At the GGA-PBEsol level, orthorhombic Al2CoLa (Cmcm) shows a unit cell volume (16 atoms) of 292.3 Å³ and a volume per atom of 18.27 Å³.

According to HSE, Na4ZnSb2 (R-3m) has a unit cell volume (hexagonal axes, 21 atoms) of 685.9 Å³.

According to GGA-PBEsol, trigonal InNiTlF6 (P312) has a cell volume (Z = 1) of 153.1 Å³.

According to r²SCAN, orthorhombic Co3Fe2Si (Cmmm) has a unit cell volume of 133.9 Å³, a number of atoms in the cell of 12 and a volume per atom of 11.16 Å³.

According to r²SCAN, tetragonal SnCu5Ge (P4/mmm) has a unit cell volume of 100.6 Å³ and a number of formula units Z of 1.

At the r²SCAN+U level, natalyite (VNaSi2O6) shows a cell volume of 427.6 Å³ and a number of formula units Z of 4.

At the r²SCAN+rVV10 level, alpha-AuSe shows a unit cell volume (16 atoms) of 378.4 Å³.

At the PET-OMAD-S (machine-learned potential) level, Ca2SO (P4/mmm) shows a cell volume V of 73.66 Å³ and a number of formula units Z of 1.

According to r²SCAN, cubic Cr3Mo (Fm-3m) has a cell volume of 215.8 Å³ and a number of atoms in the cell of 16.

According to r²SCAN-L, triclinic HgAgCuGeS3Te (P1) has a cell volume V of 190.0 Å³, a number of formula units Z of 1 and a volume per atom of 23.75 Å³.

According to r²SCAN, D019 SnMg3 has a unit cell volume (8 atoms) of 177.4 Å³.

At the GGA-PBEsol level, monoclinic SnAgSiSe4 (C2) shows a unit cell volume of 390.2 Å³ and a number of formula units Z of 2.